Simulation summary

compound	space group	case	functional	remark	result
Ti2AlC MAX phase	-	at 300 K	r2SCAN	-	100 × F_cubic/F_harmonic at classical thermal displacements 12; percentage share of four-phonon interactions in the scattering of heat-conducting phonons 15; Wigner coherence term as a percentage of total κ_L 0.00
MnAuF3	No. 51	-	r2SCAN+U	-	enthalpy of formation -2.0 eV/atom
Ba8RhIn2	No. 12	-	r2SCAN	-	d(log moment)/d(log volume) -0.66; bulk modulus (K) 9.6 GPa
2H-SiC	P63mc	electrons	r2SCAN+SOC	-	maximum PF/τ at room temperature 5.2 ×10¹⁰ W/(m K² s); maximum PF/τ at 600 K 15 ×10¹⁰ W/(m K² s); maximum PF/τ at 900 K 45 ×10¹⁰ W/(m K² s)
C6H4CdNO5P	No. 14	-	r2SCAN+rVV10	-	electron effective mass for density of states calculations 5.0 m_e; CB effective density of states at room temperature 2.8e+20 cm⁻³; energy separation to the next conduction band 0.00 eV; hole effective mass 3.4 m_e; DOS effective mass m*_DOS (holes) 3.6 m_e; valence-band effective DOS at room temperature 1.7e+20 cm⁻³
SrVAsO6	No. 163	electron carriers	r2SCAN+SOC	-	maximum PF/τ at room temperature 9.6 ×10¹⁰ W/(m K² s); maximum PF/τ at 600 K 17 ×10¹⁰ W/(m K² s); maximum PF/τ at 900 K 21 ×10¹⁰ W/(m K² s)
CuMn5Br12	No. 12	-	r2SCAN+U+rVV10 shifted to the HSE06 gap	-	calculated blueshift of the absorption onset from the bandgap 0.07 eV; absorption threshold for vertical transitions at α = 10 μm⁻¹ 1.83 eV; α_direct at λ = 589 nm 6.9 per μm; ideal solar conversion efficiency of a 0.5 micron thick PV cell without phonon-assisted absorption 26.5 %
ordered In0.25Ga0.5Al0.25P	No. 156	Sn incorporated on the In sublattice, 1 in 4	PET-OMat-S (machine-learned potential)	-	substitution energy E_sub 0.5 eV
P-3m1 Ge2Sb2Te5(0001)/Pnma Cd2GeAs4(100)	-	-	r2SCAN+rVV10	-	interfacial work of separation 0.36 J m⁻²; shortest film–substrate distance 2.69 Å; interfacial dipole shift -0.58 eV
LaAl3	No. 63	-	r2SCAN	-	unscreened plasma energy of the conduction electrons 2.47 eV; lowest bare plasma energy over all polarisations 2.08 eV; energy of the lowest plasmon mode 13.27 eV; quasi-static Q_LSPR (−ε_1/ε_2) at 633 nm 0.05; fraction of incident sunlight absorbed by an opaque specimen 39 %; visible light transmission (VLT) through a 10 nm film 17 %
SrAu2ZnAl	No. 119	-	r2SCAN	-	density of states at the Fermi energy 0.47 per eV per atom
GaVO4	Cmcm	-	PBEsol+U	-	volume 12 Å3/atom
La4YPd15	No. 123	-	r2SCAN	-	density of states at the Fermi energy 0.24 per eV per atom
Sr3In2Ga4	C2/m	-	r2SCAN	metallic, and in good metals electrons carry most of the heat	B/G ratio 1.40; compressional wave velocity 4.04 km s⁻¹; shear-wave speed c_s 2.45 km s⁻¹; Debye-averaged speed of sound 2.70 km s⁻¹; θ_Debye 265 K; minimum lattice thermal conductivity 0.54 W/mK
In5GaP2Sb4	Cm	neutral Cu interstitial, 24-atom cell	r2SCAN+SOC	-	density of states within about 0.4 eV of the Fermi energy 0.158 states/eV per atom
FeNiPdPt	No. 119	-	r2SCAN	-	density of states at the Fermi energy 0.93 per eV per atom
KEu(SeO3)2	No. 15	-	r2SCAN	-	valence-band effective DOS at room temperature 3.9e+20 cm⁻³; energy separation to the next valence band of the same spin 0.00 eV; energy distance to the opposite-spin VBM 0.05 eV
ordered Cd0.5Hg0.5Se	No. 115	1 + 1 superlattice	CHGNet 0.3.0 (machine-learned potential)	-	bulk modulus B 42 GPa
KNaPH	No. 156	-	BEEF-vdW	-	volume 24 Å3/atom
CePtIn	No. 189	-	r2SCAN	-	η_Q(In) 0.91
1T-HfS2	P-3m1	P on S's site, in the growth that favours it most	r2SCAN+rVV10 with HSE06 band edges	-	defect formation energy with E_F halfway between the VBM and CBM 1.65 eV
wurtz-stannite Cu2MgSiSe4	-	-	r2SCANh	-	calculated E_gap 2.1 eV
Hf2TiS4Se2	No. 164	-	rev-vdW-DF2	-	calculated highest occupied to lowest unoccupied eigenvalue gap 0.000 eV
Ba8As5Se	I-4	(110) surface, ending in Se over Ba	r2SCAN+rVV10	-	work function 4.0 eV